Simulation summary

When LiNbO3-type zinc metagermanate (ZnGeO3) [R3c] is calculated with r2SCAN meta-GGA, the lattice vibrational entropy at 50 K is 3.5 J/(mol K), the lattice vibrational entropy at 100 K is 17.5 J/(mol K), the lattice vibrational entropy at 200 K is 53.5 J/(mol K), the lattice vibrational entropy at 298 K is 86.5 J/(mol K), the lattice vibrational entropy at 600 K is 160.5 J/(mol K) and the lattice vibrational entropy at 1000 K is 221.0 J/(mol K).